Simulation summary

When trigonal Pb2Sb2Te4S (P-3m1) (temperature: 600, bands: hse06, doping: 19) is calculated with Boltzmann transport with scattering in proportion to the density of states (r²SCAN's bands fitted to HSE06's, without spin-orbit coupling), the Seebeck coefficient with 10¹⁹ electrons per cm³ at 600 K, with scattering in proportion to the density of states is -177 μV/K and the Seebeck coefficient with 10¹⁹ holes per cm³ at 600 K, with scattering in proportion to the density of states is 73 μV/K.
We ran r²SCAN shifted to the HSE06 gap on tetragonal Sr2NiN2 (I4/mmm) and found that its refractive index at 589 nm (across c) is 2.42 and its refractive index at 589 nm (along c) is 3.00.
We ran DFT (r2SCAN) on trigonal ZrW3Fe8 (P3m1) and found that its shear modulus is 103 GPa, its Young's modulus is 261 GPa, its Poisson ratio is 0.27, its density is 11.3 g/cm³, its hydrostatic bulk modulus is 186 GPa and its universal anisotropy index is 0.06.
When trigonal LiHgPaCl6 (P-31c) is calculated with r²SCAN+rVV10, the field gradient Vzz (Li) is -0.007 ×10²¹ V/m², the field gradient's asymmetry (Li) is 0.00, the quadrupole coupling size (Li) is 0.0067 MHz, the field gradient Vzz (Pa) is 4.13 ×10²¹ V/m² and the field gradient's asymmetry (Pa) is 0.00.
When monoclinic LaInGeS4 (P21) is calculated with r²SCAN+rVV10, the bulk modulus is 22 GPa.
When alpha-AgGaO2 (R-3m) is calculated with RPA@r²SCAN, the energy of formation is -1.4 eV per atom.
We ran HSE06 + spin-orbit coupling on conduction-band electrons in monoclinic Sr2AuP (P21/m) and found that its Seebeck coefficient at 900 K (doping 1e+18 per cm³) is -610 μV/K, its Seebeck coefficient at 900 K (doping 1e+19 per cm³) is -425 μV/K, its Seebeck coefficient at 900 K (doping 1e+20 per cm³) is -238 μV/K and its Seebeck coefficient at 900 K (doping 1e+21 per cm³) is -115 μV/K.
We ran r²SCAN+rVV10 on KScGe2Cl8 (P-1) and found that its electrons per atom (filled shells, K 3p) is 6.0, its band centre from the valence band top (filled shells, K 3p) is -11.81 eV, its electrons per atom (filled shells, Sc 3d) is 1.5, its electrons per atom (filled shells, Ge 4s) is 1.9, its band centre from the valence band top (filled shells, Ge 4s) is -5.10 eV and its electrons per atom (filled shells, Ge 4p) is 1.6.